Computed values

r2SCAN meta-GGA run on Sr₂PdF₆ (Cmce, No. 64) finished: Sr phonon band center = 145 cm-1, Pd phonon band center = 189 cm-1, F phonon band center = 274 cm-1
r2SCAN meta-GGA run on Ba₃Ag₄Sn₄ (Immm, No. 71) finished: 450 nm reflectance = 41 %, 550 nm reflectance = 39 %, 633 nm reflectance = 48 %, 650 nm reflectance = 48 %
r2SCAN meta-GGA run on BaAg2CuV2O8 (P-1) finished: mean Bader effective charge Q_B of Ag = 0.70 e, mean Bader effective charge Q_B of Ba = 1.65 e, mean Bader effective charge Q_B of Cu = 1.28 e, mean Bader effective charge Q_B of V = 2.21 e, mean Bader effective charge Q_B of O = -1.10 e
r2SCAN meta-GGA run on SrMgSbF (P4/nmm, No. 129) finished: antimony 5s occupation number per atom = 1.8, band center ε_5s − E_VBM of occupied Sb states = -8.68 eV, antimony 5p occupation number per atom = 4.9, band center ε_5p − E_VBM of occupied Sb states = -1.66 eV, fluorine 2p occupation number per atom = 5.8, band center ε_2p − E_VBM of occupied F states = -5.95 eV